DFT results

With r2SCANh, we obtain for Ti2Sn (P-62m, No. 189) (remark: the magnetic order is undecided) a net moment per formula unit of 0.00 μB.

Calculations on N2BrCl (Pmma, No. 51) with r2SCAN+D4 yield a total magnetic moment of 0.00 μB per formula unit.

With r2SCAN+rVV10, we obtain for La5Te4Br (R-3m, No. 166) a net magnetic moment of 0.00 μB/formula unit.

With HSE06, we obtain for Mn2FePtNi8 (Cm, No. 8) (remark: another spin order may be lower) a magnetic moment of 17.22 μB per formula unit.